First-principles data

Crystal; Space group; Method; Result
GaSe2; C2/m; r2SCAN+rVV10; "unit cell volume 272.6 Å³; number of formula units Z 4"
BeIn2At4; Fd-3m; r2SCAN+rVV10; "unit cell volume 2271 Å³; number of atoms in the cell 56"
Ti2GaC; R3m; PBEsol; unit cell volume (hexagonal axes, Z = 3) 160.3 Å³
SrSnS2; Pmc21; PBEsol; "unit cell volume 205.2 Å³; number of atoms in the cell 8; volume per atom 25.65 Å³"